{"compound": "monoclinic Ca2LaBiO6", "space_group": "#12", "method": "PBEsol", "unit cell volume [Å³]": 299.9, "number of formula units Z": 2}
{"compound": "monoclinic Cs2CaMg2Te4", "space_group": "#12", "method": "PET-OMat-S (machine-learned potential)", "unit cell volume (18 atoms) [Å³]": 706.1}
{"compound": "tetragonal Ti3NbN4", "space_group": "#139", "method": "CHGNet 0.3.0 (machine-learned potential)", "cell volume [Å³]": 159.4, "number of atoms in the cell": 16, "volume per atom [Å³]": 9.960}
{"compound": "trigonal SnGeTe4", "space_group": "#164", "method": "rev-vdW-DF2", "cell volume V (6 atoms) [Å³]": 177.6}
{"compound": "AgAl5", "space_group": "P2/m", "method": "PBEsol", "unit-cell volume (6 atoms) [Å³]": 97.78, "volume per atom [Å³]": 16.30}
{"compound": "body-centered tetragonal In", "method": "PET-OMAD-S (machine-learned potential)", "unit cell volume (2 atoms) [Å³]": 51.63, "volume per atom [Å³]": 25.81}
{"compound": "Pd6GeSi2", "space_group": "P-6", "method": "r²SCAN", "cell volume [Å³]": 130.3, "number of atoms in the cell": 9}
{"compound": "trigonal RbCoPuCl6", "space_group": "#149", "method": "r²SCAN+U", "unit cell volume (Z = 1) [Å³]": 289.4}
{"compound": "Cu9In11Se20", "space_group": "I-4", "method": "r²SCAN+rVV10", "unit cell volume [Å³]": 2001, "number of atoms in the cell": 80}
{"compound": "tetragonal GdCuSb2", "space_group": "#129", "method": "PBE", "volume of the conventional unit cell (8 atoms) [Å³]": 186.8}
{"compound": "Ac6O5I6", "space_group": "Pmm2", "method": "rev-vdW-DF2", "unit-cell volume [Å³]": 495.7, "number of formula units Z": 1}
{"compound": "monoclinic Cu2CdSnTeS3", "space_group": "#8", "method": "PBEsol", "conventional cell volume [Å³]": 363.4, "number of formula units Z": 2, "volume per atom [Å³]": 22.71}
{"compound": "hexagonal HfZr4N5", "space_group": "#194", "method": "r²SCAN", "unit cell volume (20 atoms) [Å³]": 239.2}
{"compound": "trigonal Ta12C7", "space_group": "#157", "method": "r²SCAN", "unit cell volume [Å³]": 252.9, "number of atoms in the cell": 19}
{"compound": "tetragonal Ta3W4", "space_group": "#139", "method": "r²SCAN", "unit-cell volume [Å³]": 233.4, "number of atoms in the cell": 14}
{"compound": "cubic MnCoRhGa", "space_group": "#216", "method": "r²SCAN", "cell volume [Å³]": 208.2, "number of formula units Z": 4}
{"compound": "tetragonal LiBr", "space_group": "#139", "method": "rev-vdW-DF2", "unit-cell volume [Å³]": 195.0, "number of formula units Z": 4}
{"compound": "hexagonal GdIBr", "space_group": "#186", "method": "r²SCAN+rVV10", "unit cell volume (6 atoms) [Å³]": 198.3, "volume per atom [Å³]": 33.05}
{"compound": "cubic HgAl2O4", "space_group": "#227", "method": "r²SCAN", "volume of the unit cell (Z = 8) [Å³]": 605.4}
{"compound": "Rh3Se8", "space_group": "R-3", "method": "PBE", "cell volume V (hexagonal axes) [Å³]": 673.5, "number of atoms in the cell": 33, "volume per atom [Å³]": 20.41}
{"compound": "In2GaAlAs4", "space_group": "Cm", "method": "PET-OMat-S (machine-learned potential)", "unit cell volume [Å³]": 424.3, "number of formula units Z": 2}
{"compound": "full-Heusler Co2TiSn", "method": "optB88-vdW", "unit cell volume [Å³]": 224.3, "number of formula units Z": 4, "volume per atom [Å³]": 14.02}
{"compound": "tetragonal FeRh3Al2", "space_group": "#123", "method": "LDA", "unit cell volume (Z = 1) [Å³]": 76.71, "volume per atom [Å³]": 12.78}
{"compound": "CdCl2-type NiCl2", "space_group": "#166", "method": "rVV10", "unit cell volume (hexagonal axes) [Å³]": 180.6, "number of atoms in the cell": 9}
{"compound": "cubic NaMnF3", "space_group": "#221", "method": "r²SCAN+U", "volume of the conventional unit cell (5 atoms) [Å³]": 70.85}
{"compound": "Sr2FeH6", "space_group": "Fm-3m", "method": "PBE", "unit cell volume (36 atoms) [Å³]": 411.8}
{"compound": "monoclinic SiSe2F5", "space_group": "#12", "method": "rVV10", "unit cell volume (16 atoms) [Å³]": 258.2}
{"compound": "trigonal ZrTiSe3Te", "space_group": "#156", "method": "rVV10", "unit cell volume [Å³]": 154.5, "number of formula units Z": 1, "volume per atom [Å³]": 25.75}
{"compound": "MgCoGa", "space_group": "I4mm", "method": "r²SCAN", "unit-cell volume (Z = 2) [Å³]": 85.68, "volume per atom [Å³]": 14.28}
{"compound": "TaWN", "space_group": "P4/nmm", "method": "r²SCAN+rVV10", "unit cell volume (6 atoms) [Å³]": 74.04, "volume per atom [Å³]": 12.34}
{"compound": "Cu3PO4", "space_group": "P-3m1", "method": "r²SCAN", "volume of the unit cell (Z = 2) [Å³]": 181.8, "volume per atom [Å³]": 11.36}
{"compound": "orthorhombic Sc3CrC3", "space_group": "#63", "method": "r²SCAN", "volume of the unit cell (28 atoms) [Å³]": 374.4, "volume per atom [Å³]": 13.37}